monoclinic AgCo(SeO₄)₂ [#12] was studied in r²SCAN+U and HSE06, where its highest polar longitudinal frequency equals 918 cm-1. tetragonal Mn₄Co₂SnSi [#115] ((1,1) superlattice) was studied in PBEsol (remark: doubtful), where its density equals 8.530 g/cm³, its mean distance to the nearest neighbour equals 2.442 Å, its lattice constant a equals 4.008 Å, its lattice constant c equals 5.869 Å, its mean distance from Sn to its 8 nearest neighbours equals 2.566 Å and its mean distance from Si to its 8 nearest neighbours equals 2.407 Å. Within vdW-DF-cx, hexagonal rhenium tetraboride [#194] is found to have a volume of 8.0 Å³/atom. Within r2SCAN, tetragonal ZrPd₁₅Bi₄ [#123] is found to have a nearest neighbours (Pd–Pd) of 2.80 Å, a nearest neighbours (Zr–Pd) of 2.80 Å and a nearest neighbours (Pd–Bi) of 2.88 Å. Within PET-OMat-S (machine-learned potential), cubic Ba₂TlTaO₆ [#225] (-1.6% [001] uniaxial strain) is found to have a lowest optical phonon at the zone centre (negative if imaginary) of -98.82 cm⁻¹. trigonal HfSnSe₂Te₂ [#156] was studied in MGGAC (remark: doubtful: the average over energy may be far from the value at the Fermi level itself, and can even change the other way), where its density of states within about 0.4 eV of the Fermi level equals 0.116 states/eV per atom. Within r²SCAN+U shifted to the HSE06 gap, monoclinic AcCrSbO₆ [#9] is found to have a refractive index at 589 nm (at 30° from c) of 2.01, a refractive index at 589 nm (along b) of 2.07 and a refractive index at 589 nm (at 31° from a) of 2.10. Within r2SCAN, the (111) surface of Sc6Al2O [Fm-3m] (ending in O over Sc3Al and, on the other side, ending in Sc3Al over Sc3Al) is found to have a mean surface energy of 1.24 J/m² and a mean tensile surface stress averaged over directions of 0.2 N/m. rhombohedral La₄Ti₃O₁₂ [#148] was studied in DD-RSH-CAM with spin-orbit coupling, where its calculated excess of the least direct gap over the band gap by DD-RSH-CAM equals 0.00 eV. Cd3Hg5S7Se [P3m1] was studied in r2SCAN, where its calculated band gap equals 0.00 eV. orthorhombic FrLiAm₂O₄ [#63] was studied in HSE06, where its calculated least direct gap equals 1.71 eV. Hf2NbVGe2 [Immm] was studied in r2SCAN, where its reflectance (450 nm) equals 49 %, its reflectance (550 nm) equals 53 %, its reflectance (633 nm) equals 56 % and its reflectance (650 nm) equals 57 %. The (11-20) surface of rhombohedral praseodymium mononitride [#160] was studied in r²SCAN+rVV10 (remark: 4f levels left out), where its surface ionization energy equals 3.13 eV. Within r2SCAN, orthorhombic Sr₃SiP₄ [#62] (evaluated at temperature T = 600 K) is found to have a frequency below which heat is carried (50%) of 42 cm-1 and a frequency below which heat is carried (90%) of 111 cm-1. Within r2SCAN, tetragonal LaMnAgSi₂ [#119] is found to have a net moment of 0.81 μB/atom. Within r²SCAN+rVV10 with HSE06 band edges, CdSnAs₂(100) on a Ga₂Te₅(121) substrate is found to have a conduction offset (film less substrate) of -0.76 eV.